Simulation summary

formula	space group	method	result
Au8Ge2Bi	C2/m, no. 12	r2SCAN meta-GGA	plasma frequency 4.77 eV; √⟨v_F²⟩ 7.22 ×10⁵ m/s; ρ·λ 16.8 ×10⁻¹⁶ Ω m²; minimum unscreened plasma frequency 4.09 eV; largest intraband plasma frequency 5.35 eV; product of bulk resistivity and mean free path (ρ0λ) along the optimal axis 13.5 ×10⁻¹⁶ Ω m²
La6SnBi	P4/mmm	r2SCAN meta-GGA	plasma frequency 4.08 eV; √⟨v_F²⟩ 4.03 ×10⁵ m/s; ρ·λ 12.7 ×10⁻¹⁶ Ω m²; minimum unscreened plasma frequency 3.83 eV; largest intraband plasma frequency 4.19 eV; product of bulk resistivity and mean free path (ρ0λ) along the optimal axis 11.9 ×10⁻¹⁶ Ω m²
Rh2Ga	I4/mmm, no. 139	r2SCAN meta-GGA	plasma frequency 5.46 eV; √⟨v_F²⟩ 3.60 ×10⁵ m/s; ρ·λ 7.24 ×10⁻¹⁶ Ω m²; minimum unscreened plasma frequency 4.32 eV; largest intraband plasma frequency 5.95 eV; product of bulk resistivity and mean free path (ρ0λ) along the optimal axis 6.25 ×10⁻¹⁶ Ω m²
MgPd2ZnGa	P21/m, no. 11	r2SCAN meta-GGA	plasma frequency 5.90 eV; √⟨v_F²⟩ 8.92 ×10⁵ m/s; ρ·λ 13.2 ×10⁻¹⁶ Ω m²; minimum unscreened plasma frequency 4.98 eV; largest intraband plasma frequency 6.46 eV; product of bulk resistivity and mean free path (ρ0λ) along the optimal axis 11.2 ×10⁻¹⁶ Ω m²
Ca2CuHfSe5	Cmc21, no. 36	r2SCAN meta-GGA	plasma frequency 1.76 eV; √⟨v_F²⟩ 2.76 ×10⁵ m/s; ρ·λ 46.6 ×10⁻¹⁶ Ω m²; minimum unscreened plasma frequency 0.48 eV; largest intraband plasma frequency 2.50 eV; product of bulk resistivity and mean free path (ρ0λ) along the optimal axis 24.8 ×10⁻¹⁶ Ω m²
AgAu4Zn2Al	R-3m	r2SCAN meta-GGA	plasma frequency 8.42 eV; √⟨v_F²⟩ 13.7 ×10⁵ m/s; ρ·λ 9.69 ×10⁻¹⁶ Ω m²; minimum unscreened plasma frequency 7.79 eV; largest intraband plasma frequency 8.72 eV; product of bulk resistivity and mean free path (ρ0λ) along the optimal axis 9.10 ×10⁻¹⁶ Ω m²
Ti5Co6Al	Immm, no. 71	r2SCAN meta-GGA	plasma frequency 2.80 eV; √⟨v_F²⟩ 3.00 ×10⁵ m/s; ρ·λ 20.3 ×10⁻¹⁶ Ω m²; minimum unscreened plasma frequency 2.51 eV; largest intraband plasma frequency 3.16 eV; product of bulk resistivity and mean free path (ρ0λ) along the optimal axis 16.7 ×10⁻¹⁶ Ω m²
Ba2NiAsN	P4/mmm, no. 123	r2SCAN meta-GGA	plasma frequency 3.89 eV; √⟨v_F²⟩ 6.55 ×10⁵ m/s; ρ·λ 21.9 ×10⁻¹⁶ Ω m²; minimum unscreened plasma frequency 0.75 eV; largest intraband plasma frequency 6.66 eV; product of bulk resistivity and mean free path (ρ0λ) along the optimal axis 7.49 ×10⁻¹⁶ Ω m²
ScMgAg	P-62m, no. 189	r2SCAN meta-GGA	plasma frequency 3.82 eV; √⟨v_F²⟩ 3.70 ×10⁵ m/s; ρ·λ 13.9 ×10⁻¹⁶ Ω m²; minimum unscreened plasma frequency 3.27 eV; largest intraband plasma frequency 4.72 eV; product of bulk resistivity and mean free path (ρ0λ) along the optimal axis 8.77 ×10⁻¹⁶ Ω m²
V3Cr2Pd	P4/mmm	r2SCAN meta-GGA	plasma frequency 3.31 eV; √⟨v_F²⟩ 2.61 ×10⁵ m/s; ρ·λ 14.8 ×10⁻¹⁶ Ω m²; minimum unscreened plasma frequency 2.63 eV; largest intraband plasma frequency 3.60 eV; product of bulk resistivity and mean free path (ρ0λ) along the optimal axis 12.6 ×10⁻¹⁶ Ω m²
Ba8IrPd3	C222, no. 21	r2SCAN meta-GGA	plasma frequency 1.80 eV; √⟨v_F²⟩ 3.08 ×10⁵ m/s; ρ·λ 50.1 ×10⁻¹⁶ Ω m²; minimum unscreened plasma frequency 1.60 eV; largest intraband plasma frequency 1.96 eV; product of bulk resistivity and mean free path (ρ0λ) along the optimal axis 42.4 ×10⁻¹⁶ Ω m²
SrPdAl3	I4mm, no. 107	r2SCAN meta-GGA	plasma frequency 5.45 eV; √⟨v_F²⟩ 7.65 ×10⁵ m/s; ρ·λ 13.1 ×10⁻¹⁶ Ω m²; minimum unscreened plasma frequency 5.32 eV; largest intraband plasma frequency 5.51 eV; product of bulk resistivity and mean free path (ρ0λ) along the optimal axis 12.4 ×10⁻¹⁶ Ω m²
Ag5Al6	C2/m, no. 12	r2SCAN meta-GGA	plasma frequency 6.28 eV; √⟨v_F²⟩ 9.19 ×10⁵ m/s; ρ·λ 12.4 ×10⁻¹⁶ Ω m²; minimum unscreened plasma frequency 5.41 eV; largest intraband plasma frequency 6.70 eV; product of bulk resistivity and mean free path (ρ0λ) along the optimal axis 10.8 ×10⁻¹⁶ Ω m²
Zr7Pd3	P63mc	r2SCAN meta-GGA	plasma frequency 1.15 eV; √⟨v_F²⟩ 1.03 ×10⁵ m/s; ρ·λ 43.7 ×10⁻¹⁶ Ω m²; minimum unscreened plasma frequency 1.10 eV; largest intraband plasma frequency 1.25 eV; product of bulk resistivity and mean free path (ρ0λ) along the optimal axis 37.6 ×10⁻¹⁶ Ω m²
La2YSb3	C2/m, no. 12	r2SCAN+rVV10	plasma frequency 1.40 eV; √⟨v_F²⟩ 5.14 ×10⁵ m/s; ρ·λ 132 ×10⁻¹⁶ Ω m²; minimum unscreened plasma frequency 1.39 eV; largest intraband plasma frequency 1.41 eV; product of bulk resistivity and mean free path (ρ0λ) along the optimal axis 130 ×10⁻¹⁶ Ω m²
K4Ce3InSe8	R-3m	r2SCAN+rVV10	plasma frequency 0.90 eV; √⟨v_F²⟩ 1.50 ×10⁵ m/s; ρ·λ 229 ×10⁻¹⁶ Ω m²; minimum unscreened plasma frequency 0.37 eV; largest intraband plasma frequency 1.07 eV; product of bulk resistivity and mean free path (ρ0λ) along the optimal axis 163 ×10⁻¹⁶ Ω m²
Ba2Pd2Cu	Immm, no. 71	r2SCAN meta-GGA	plasma frequency 3.31 eV; √⟨v_F²⟩ 5.35 ×10⁵ m/s; ρ·λ 25.7 ×10⁻¹⁶ Ω m²; minimum unscreened plasma frequency 2.25 eV; largest intraband plasma frequency 3.81 eV; product of bulk resistivity and mean free path (ρ0λ) along the optimal axis 21.2 ×10⁻¹⁶ Ω m²
SrFe3Si2	P63/mmc, no. 194	r2SCAN meta-GGA	plasma frequency 4.34 eV; √⟨v_F²⟩ 5.11 ×10⁵ m/s; ρ·λ 14.9 ×10⁻¹⁶ Ω m²; minimum unscreened plasma frequency 1.15 eV; largest intraband plasma frequency 5.25 eV; product of bulk resistivity and mean free path (ρ0λ) along the optimal axis 10.3 ×10⁻¹⁶ Ω m²
SrMgCu2Si2	P-3m1	r2SCAN meta-GGA	plasma frequency 4.74 eV; √⟨v_F²⟩ 6.36 ×10⁵ m/s; ρ·λ 14.6 ×10⁻¹⁶ Ω m²; minimum unscreened plasma frequency 4.01 eV; largest intraband plasma frequency 5.07 eV; product of bulk resistivity and mean free path (ρ0λ) along the optimal axis 13.1 ×10⁻¹⁶ Ω m²
CaYZn10	Pmmm, no. 47	r2SCAN meta-GGA	plasma frequency 5.19 eV; √⟨v_F²⟩ 7.69 ×10⁵ m/s; ρ·λ 15.0 ×10⁻¹⁶ Ω m²; minimum unscreened plasma frequency 4.34 eV; largest intraband plasma frequency 6.02 eV; product of bulk resistivity and mean free path (ρ0λ) along the optimal axis 12.3 ×10⁻¹⁶ Ω m²
V5Mn4P4	I4/m, no. 87	r2SCAN meta-GGA	plasma frequency 1.77 eV; √⟨v_F²⟩ 1.50 ×10⁵ m/s; ρ·λ 25.2 ×10⁻¹⁶ Ω m²; minimum unscreened plasma frequency 1.65 eV; largest intraband plasma frequency 1.98 eV; product of bulk resistivity and mean free path (ρ0λ) along the optimal axis 20.8 ×10⁻¹⁶ Ω m²
La3Cu2Ga7	R-3m, no. 166	r2SCAN meta-GGA	plasma frequency 3.71 eV; √⟨v_F²⟩ 4.93 ×10⁵ m/s; ρ·λ 20.5 ×10⁻¹⁶ Ω m²; minimum unscreened plasma frequency 3.29 eV; largest intraband plasma frequency 3.90 eV; product of bulk resistivity and mean free path (ρ0λ) along the optimal axis 18.8 ×10⁻¹⁶ Ω m²
Sr6Sn2NS	Fm-3m, no. 225	r2SCAN+rVV10	plasma frequency 2.26 eV; √⟨v_F²⟩ 3.16 ×10⁵ m/s; ρ·λ 36.4 ×10⁻¹⁶ Ω m²
B32 LiZn	-	r2SCAN meta-GGA	plasma frequency 8.09 eV; √⟨v_F²⟩ 11.0 ×10⁵ m/s; ρ·λ 8.47 ×10⁻¹⁶ Ω m²